Computed values

HSE06 predicts that Ce2PmSm3N6 [C2/m, no. 12] (remark: 4f moments left out) has a maximum absolute local magnetic moment on Ce (atomic-sphere integration) of 0.75 Bohr magnetons.
HSE06 gives Rb3NaRu2O8 [P-3m1, no. 164] a maximum absolute local magnetic moment on Ru (atomic-sphere integration) of 0.81 Bohr magnetons and a maximum absolute local magnetic moment on O (atomic-sphere integration) of 0.18 Bohr magnetons.
HSE06 gives Ce3ZrO7 [Cmcm, no. 63] a maximum absolute local magnetic moment on Ce (atomic-sphere integration) of 0.94 Bohr magnetons.
HSE06 gives Ag2As2O7 [C2/c] a maximum absolute local magnetic moment on Ag (atomic-sphere integration) of 0.51 Bohr magnetons.
HSE06 predicts that KTi(SO4)2·H2O [P21/m] has a maximum absolute local magnetic moment on Ti (atomic-sphere integration) of 0.72 Bohr magnetons.
HSE06 predicts that TlFeCr2O8 [C2/m, no. 12] has a maximum absolute local magnetic moment on Fe (atomic-sphere integration) of 4.03 Bohr magnetons.
HSE06 predicts that CaMg6VO8 [P4/mmm, no. 123] has a maximum absolute local magnetic moment on V (atomic-sphere integration) of 2.23 Bohr magnetons.
HSE06 predicts that Mg30NiFeO32 [P4/mmm] has a maximum absolute local magnetic moment on Fe (atomic-sphere integration) of 3.45 Bohr magnetons and a maximum absolute local magnetic moment on Ni (atomic-sphere integration) of 1.71 Bohr magnetons.
HSE06 predicts that Zr15VO32 [P1, no. 1] has a maximum absolute local magnetic moment on V (atomic-sphere integration) of 0.77 Bohr magnetons.
HSE06 predicts that MnTi(SO4)3 [R3c] has a maximum absolute local magnetic moment on Mn (atomic-sphere integration) of 4.28 Bohr magnetons.
HSE06 gives Co2Si(P2O7)2 [C2/c, no. 15] a maximum absolute local magnetic moment on Co (atomic-sphere integration) of 2.62 Bohr magnetons.
HSE06 predicts that CaCo2Ge2 [I4/mmm] has a maximum absolute local magnetic moment on Co (atomic-sphere integration) of 1.65 Bohr magnetons.